We ran r2SCAN meta-GGA on cubic ScCu₄Zn intermetallic in #216 and found that its absorption of a small sphere in water (400 to 700 nm) is 17 μm²/μm³ and its absorption of a small sphere in water (700 to 1350 nm) is 3.8 μm²/μm³.